DFT results

r2SCAN+rVV10 with HSE06 band edges run on Mg2P2Se6 (R-3), F on Se's site finished: unpaired electrons (charge +1) = 0.00, unpaired electrons (charge 0) = 1, unpaired electrons (charge -1) = 0.00
r2SCANh run on orthorhombic barium indate finished: magnetic moment = 0.0 μB per atom
r2SCAN run on PdInSn (F-43m) finished: shear modulus = 29.6 GPa, Young's modulus = 79.8 GPa, Poisson ratio = 0.35, density = 8.52 g/cm³, hydrostatic bulk modulus = 88.8 GPa, universal anisotropy index = 0.03
r2SCAN run on TiVC2 (R-3m) finished: reflectance (450 nm) = 55 %, reflectance (550 nm) = 47 %, reflectance (633 nm) = 44 %, reflectance (650 nm) = 44 %
r2SCAN run on YRhSi (P21/c) finished: mean Bader charge (Y) = 1.72 e, mean Bader charge (Rh) = -1.47 e, mean Bader charge (Si) = -0.26 e
HSE06 with spin–orbit coupling run on MgxZn1−xO (x = 0.125)/MgxZn1−xO (x = 0.375) heterojunction, strained to Mg0.375Zn0.625O (0001) finished: electron barrier from the first layer into the second = 0.364 eV, calculated first layer's gap = 2.74 eV, calculated second layer's gap = 3.34 eV
r2SCAN with HSE06 band edges run on RbPt2S3 (R-3m), Br on S's site, in the growth that favours it most finished: formation energy with Fermi level at valence band top (charge +1) = 1.05 eV, formation energy with Fermi level at valence band top (charge 0) = 2.28 eV, formation energy with Fermi level at valence band top (charge -1) = 4.14 eV
ensemble Monte Carlo (on r2SCAN's valleys corrected by HSE06) run on Be2GeSiP4 (I-4) finished: drift velocity of electrons at 100 kV/cm = 1.15 10⁷ cm/s
r2SCAN run on Na2LaHgF8 (P-1) finished: electrons per atom (filled shells, La 5d) = 0.9, band centre from the valence band top (filled shells, La 5d) = -2.27 eV, electrons per atom (filled shells, La 4f) = 0.2, band centre from the valence band top (filled shells, La 4f) = -1.36 eV, electrons per atom (filled shells, Hg 5d) = 9.5, band centre from the valence band top (filled shells, Hg 5d) = -4.74 eV
r2SCAN run on K3Cu2O4 (Cmcm) finished: mean phonon frequency (K) = 140 cm-1, mean phonon frequency (Cu) = 245 cm-1, mean phonon frequency (O) = 387 cm-1
r2SCAN+rVV10 and r2SCAN run on BaGaSb (P3m1) finished: largest longitudinal e = 0.91 C/m², largest longitudinal d = 14.7 pC/N, largest shear d = 29.7 pC/N, size of hydrostatic d = 8.4 pC/N, largest longitudinal g = 52.1 mV m/N, largest thickness coupling k2 = 3.2 %
LDA run on In2PSb (Cm), (010) surface, 8.8 Å thick film finished: surface ionization energy = 4.9 eV
r2SCAN run on zinc-blende CdTe (F-43m), +1.6% uniaxial strain along [110], other dimensions held finished: lowest optical phonon at the zone centre (negative if imaginary) = 131.5 cm⁻¹
r2SCAN run on Pd5GaP (P4/mmm) (remark: metallic, and in good metals electrons carry most of the heat) finished: bulk over shear modulus = 2.67, longitudinal sound speed = 5.16 km/s, transverse sound speed = 2.58 km/s, mean sound speed = 2.90 km/s, Debye temperature = 352 K, minimum lattice thermal conductivity = 0.96 W/(m K)
r2SCAN with HSE06 band edges run on alpha-zinc pyrovanadate (C2/c), substitutional F impurity at the O site (F(O)), crystallographic site 8f, atomic coordinates (0.22, 0.42, 0.11) finished: zero phonon line (hole capture at charge 0) = 2.66 eV, relaxation energy (hole capture at charge 0) = 0.75 eV, mean phonon energy (hole capture at charge 0) = 87 meV, lower bound on the Huang Rhys factor (hole capture at charge 0) = 8.6, classical barrier to nonradiative capture (hole capture at charge 0) = 1.21 eV, emission peak if radiative (hole capture at charge 0) = 1.91 eV
r2SCAN+U run on AgNi(SO4)2 (P-1) finished: calculated band gap = 0.4 eV
r2SCAN run on Ca2Ir2Cu (Immm) finished: plasma energy = 4.5 eV, root mean square Fermi speed = 0.68 ×10⁶ m/s, states of both spins at Fermi level = 0.34 per eV per atom, electron phonon coupling lambda = 0.26, transport electron phonon coupling = 0.21, phonon energy below which half of the transport coupling lies = 12 meV
r2SCAN+rVV10 run on Li3La2NpSe6 (C2/m) finished: electron mass (along b) = 0.51 m_e, electron mass (along [10−1]) = 0.51 m_e, electron mass (at 4° from [101]) = 0.52 m_e
PBEsol run on VAu3 (Pm-3m) finished: lowest optical phonon at the zone centre (negative if imaginary) = 81.42 cm⁻¹
CHGNet 0.3.0 (machine-learned potential) run on NpCuSbO (P4/nmm), sheared by +1.8% between the [110] and [001] axes (remark: doubtful: it relaxed to a cell whose proportions differ from the given one's by over 8%) finished: energy relative to the unstrained cell = 0.249 meV/atom, shear stress = 0.230 GPa
GW (G0W0 from r2SCAN) run on calcium pyroantimonate (Ca2Sb2O7) (Imma) finished: calculated least direct gap = 4.84 eV, quasiparticle weight at valence top = 0.78, quasiparticle weight at conduction bottom = 0.84, calculated band gap with spin-orbit coupling = 4.57 eV, calculated least direct gap with spin-orbit coupling = 4.85 eV; vs measured: band gap 3.9 eV (weberite)
r2SCAN+rVV10 run on Pm-3m YZn (100)/P43212 ZnP2 (001) stack finished: shortest distance across = 2.82 Å, interface dipole = -0.59 eV
r2SCAN+rVV10 run on Sn2BiAs (R-3m) finished: states at the Fermi level = 0.45 per eV per atom
r2SCAN+U run on Cs2CoSiO4 (Cmc21) finished: shear modulus = 14 GPa, Young's modulus = 37 GPa